r²SCAN predicts that In5P3As2 (I-4m2) has a cell volume (20 atoms) of 536.4 Å³.

PET-OMat-S+D3(BJ) (machine-learned potential) predicts that Cd5HgS3Se3 (P3m1) has a cell volume (Z = 1) of 324.3 Å³ and a volume per atom of 27.02 Å³.